DFT results

Crystal; Symmetry; Theory; Result
AgSBr3; P-1; r2SCAN+rVV10; "net magnetization 0.027 T; degree of spin polarisation at the Fermi energy 0.0 %"
Ni4Pt2Ge; P1, triclinic; r²SCAN; ΔEf -0.12 eV/atom